First-principles data

Formula & Space group & Method & Result \\
\hline
BeCdSn2As4 & I-42m & r²SCAN+rVV10 & C11 99.3 GPa; C12 48.1 GPa; C13 49.0 GPa; C33 90.3 GPa; C44 45.8 GPa; C66 46.3 GPa \\
triclinic F2FeO8P2V & No. 2 & r²SCAN+U & C11 190 GPa; C12 38.5 GPa; C13 48.5 GPa; C22 152 GPa; C23 38.5 GPa; C33 145 GPa \\
AgTi6S12 & C2/m & r²SCAN & C11 37.1 GPa; C12 16.7 GPa; C13 30.8 GPa; C22 143 GPa; C23 31.1 GPa; C33 104 GPa \\
Zr4Ir3Pt & Pm & r²SCAN & C44 79.6 GPa; C55 48.3 GPa; C66 61.3 GPa; C15 -2.0 GPa; C25 -1.9 GPa; C35 0.4 GPa \\
monoclinic O8PdS2 & No. 12 & r²SCAN+rVV10 & C44 9.8 GPa; C55 21.0 GPa; C66 8.3 GPa; C15 -7.8 GPa; C25 -2.0 GPa; C35 -10.6 GPa \\
monoclinic IO7VZn2 & No. 7 & r²SCAN & C44 33.4 GPa; C55 32.8 GPa; C66 36.1 GPa; C15 17.2 GPa; C25 1.0 GPa; C35 3.4 GPa \\
orthorhombic Ba2F2S3V & No. 62 & r²SCAN & C44 22.8 GPa; C55 22.2 GPa; C66 29.3 GPa \\
Na2Zn(SO4)2·4H2O & P21/c & r²SCAN & C46 -4.3 GPa \\
orthorhombic Cr2Ga6Zr3 & No. 59 & r²SCAN & C11 210 GPa; C12 61.0 GPa; C13 49.1 GPa; C22 201 GPa; C23 61.4 GPa; C33 213 GPa \\
monoclinic GaGe2Pd8 & No. 12 & r²SCAN & C11 183 GPa; C12 130 GPa; C13 132 GPa; C22 225 GPa; C23 164 GPa; C33 201 GPa \\
orthorhombic AgGaZn3 & No. 63 & r²SCAN & C11 156 GPa; C12 70.9 GPa; C13 61.3 GPa; C22 159 GPa; C23 57.3 GPa; C33 98.8 GPa \\
PdSeO3 & C2/m & r²SCAN+rVV10 & C11 33.8 GPa; C12 40.3 GPa; C13 26.8 GPa; C22 128 GPa; C23 22.3 GPa; C33 45.4 GPa \\
tetragonal CaH4Rb2 & No. 139 & r²SCAN & C11 42.2 GPa; C12 7.7 GPa; C13 8.4 GPa; C33 36.7 GPa; C44 10.5 GPa; C66 14.7 GPa \\
monoclinic C12H10MnN2O6 & No. 15 & r²SCAN+rVV10 & C44 7.9 GPa; C55 7.9 GPa; C66 13.3 GPa; C15 2.5 GPa; C25 5.7 GPa; C35 1.7 GPa \\
tetragonal As4Ga2SiZn & No. 121 & r²SCAN & C11 120 GPa; C12 50.8 GPa; C13 53.0 GPa; C33 118 GPa; C44 61.9 GPa; C66 60.3 GPa \\
monoclinic Au2BaZn3 & No. 12 & r²SCAN & C46 -8.8 GPa \\